Computed values

At the HSE06 level, the (1 0 0) face of green phase BaY2CuO5 (terminated by YO2 over BaO, from the bulk band edges) shows a surface ionization potential of 5.06 eV.
According to r2SCAN+U, the (0 1 0) face of orthorhombic perovskite NdTiO3 (terminated by half a layer of NdO over O, from the bulk band edges) (remark: 4f levels left out) has a surface ionization potential of 2.29 eV.
At the HSE06 level, the (1 0 3) face of SrSn2Se3 [Immm] (terminated by SrSn2Se3 over SrSn2Se3, from the bulk band edges) shows a surface ionization potential of 3.87 eV.
At the HSE06 level, the (0 0 1) face of Ba3Al2P4 [Pnma] (terminated by Ba over P, from the bulk band edges) shows a surface ionization potential of 3.23 eV.
According to HSE06, the (1 0 0) face of Er(OH)2Cl [P21/m] (terminated by O over H, from the bulk band edges) (remark: 4f levels left out) has a surface ionization potential of 8.03 eV.
According to HSE06, the (0 0 1) face of AgZn2GaO4 [I-42m] (terminated by half a layer of Zn over 2 O, from the bulk band edges) has a surface ionization potential of 6.16 eV.
At the HSE06 level, the (0 1 0) face of BaMoO4 [C2/m] (terminated by 2 O (out of MoO2) over Mo (out of MoO2) and Ba, from the bulk band edges) shows a surface ionization potential of 8.54 eV.
According to r2SCAN, the (1 0 1) face of Ba2Zn3As2O2 [I4/mmm] (terminated by As over Zn, from the bulk band edges) has a surface ionization potential of 3.82 eV.
According to r2SCAN+rVV10, the (0001) face of Ge2Te3 [P-31m] has a surface ionization potential of 5.56 eV.
At the r2SCAN level, the (1 1 1) face of GdCu2O4 [C2/c] (terminated by O over O and GdO, from the bulk band edges) shows a surface ionization potential of 5.25 eV.
At the vdW-DF2 level, the (0 0 1) face of alpha-PbCl2-type MnF2 (13.7 Å thick layer) (remark: not the ground state) shows a surface ionization potential of 5.96 eV.
According to HSE06, the (0001) face of GeSiO4 [P3121] (terminated by O over Ge, from the bulk band edges) has a surface ionization potential of 11.32 eV.
At the r2SCAN+rVV10 level, the (0 1 0) face of BaLaBi2S6 [P21/c] (terminated by BaS over BaS, from the bulk band edges) shows a surface ionization potential of 4.05 eV.
At the HLE17 level, a sheet of SiAsS [P-1] (1 layer thick) shows a surface ionization potential of 6.93 eV.
According to r2SCAN, the (1 0 0) face of SrHfGe2O7 [C2] (terminated by GeO over O, from the bulk band edges) has a surface ionization potential of 8.08 eV.
According to r2SCAN, the (001) surface of CaF2 [Pnma] (ending in F over Ca, from the bulk band edges) has a surface ionization potential of 8.04 eV. Measurements on CaF2 (Fm-3m) find a surface ionisation energy of 11.96 eV (printed as work function, counted from valence band top).
At the r2SCAN+rVV10 level, the (10-1) surface of C26H28CdN4O8 [P-1] (ending in H (out of HO) over H (out of CH3), C, CH, C (out of CH), H (out of CH), C, CH2 (out of CH3), O, H, CH, O (out of HO) and CH4N, from the bulk band edges) shows a surface ionization potential of 5.51 eV.
According to HSE06, the (1 0 0) face of perovskite KNiF3 [Pm-3m] (terminated by KF over NiF2, from the bulk band edges) has a surface ionization potential of 6.57 eV.
According to HSE12s+SOC, the (100) surface of Ga5P4Sb [I-4] (13.2 Å film) has a surface ionization potential of 5.05 eV.
At the PBEsol level, the (1 0 0) face of CdHg2Te3 [I-4m2] (9.2 Å thick layer) shows a surface ionization potential of 5.01 eV.
According to r2SCAN, the (0 1 0) face of AgPS [Pnma] (terminated by AgPS over AgPS, from the bulk band edges) has a surface ionization potential of 5.17 eV.
According to r2SCAN, the (1 1 0) face of NaMoSbO5 [P21/c] (terminated by O over O, O, Mo and MoSbO, from the bulk band edges) has a surface ionization potential of 7.90 eV.
According to r2SCAN+rVV10, the (1 1 2) face of HgBeSe2 [P-4m2] has a surface ionization potential of 5.65 eV.
At the r2SCAN level, the (2 0 -1) face of Ag3P11 [Cm] (terminated by P over Ag, from the bulk band edges) shows a surface ionization potential of 5.02 eV.
At the HSE06 level, the (0 1 1) face of SrGeO3 [P-1] (terminated by Sr (out of SrO2) over O, 2 O (out of GeO3), O, SrGe, GeO (out of GeO3), O, Sr, 2 O (out of SrO2) and Ge2O2, from the bulk band edges) shows a surface ionization potential of 6.16 eV.
According to HSE06, the (11-20) face of KTbS2 [R-3m] (8.0 Å thick layer) has a surface ionization potential of 5.13 eV.
According to r2SCAN, the (010) surface of Cu2HgSiS3Se [Cm] (15.5 Å film) has a surface ionization potential of 5.63 eV.
According to r2SCAN, the (0001) face of SrPb2V2O8 [R-3m] has a surface ionization potential of 6.08 eV.
At the HSE06 level, the (1 1 1) face of Cu2HgSiTe2Se2 [Fmm2] (terminated by half a layer of Hg over Te, from the bulk band edges) shows a surface ionization potential of 4.91 eV.
At the r2SCAN level, the (110) surface of beta-MoO3 [P21/c] (ending in 2 O over Mo2O3, from the bulk band edges) shows a surface ionization potential of 8.03 eV. Experimentally, MoO3 (Pnma) has a surface ionisation energy of 9.5 eV.
At the r2SCAN level, the (0 1 0) face of SrAuSbTe3 [P21/m] (11.0 Å thick layer) shows a surface ionization potential of 4.72 eV.
At the r2SCAN level, the (0 0 1) face of paraelectric Sn2P2S6 (terminated by S over Sn, from the bulk band edges) shows a surface ionization potential of 5.94 eV.